Compound; Symmetry; System; Functional; Remark; Result
ZnVO3; P-1; (010) surface, ending in O over VO; r2SCAN; -; local magnetic moment of the topmost V atoms 0.69 μB
K2Co(HPO3)2·2H2O; C2/m; (20-1) surface, ending in K over O; r2SCAN+U; -; local magnetic moment of the topmost Co atoms 2.63 μB
Sr4CoHfO8; Cmmm; (010) slab, outermost layer O, subsurface O and 2 Sr; r2SCAN+U; -; local magnetic moment of the topmost Co atoms 0.91 μB
MoF3; R-3c; (01-12) surface, ending in half a plane of F over F and Mo; r2SCAN+U; -; local magnetic moment of the topmost Mo atoms 1.71 μB
KCrV2O7; P2/c; (11-2) surface, ending in half a plane of O over half a plane of O and O; r2SCAN+U; -; local magnetic moment of the topmost Cr atoms 2.30 μB
Ho2FeC4; Ibam; (110) surface, ending in Ho over C; r2SCAN; 4f moments left out; local magnetic moment of the topmost Fe atoms 0.42 μB
Mg2V4O9; C2/c; (10-1) slab, outermost layer half a plane of O, subsurface half a plane of O and O; r2SCAN; -; local magnetic moment of the topmost V atoms 0.86 μB
RbMnF4·H2O; C2/c; (11-1) slab, outermost layer H, subsurface Rb; r2SCAN+U; -; local magnetic moment of the topmost Mn atoms 3.24 μB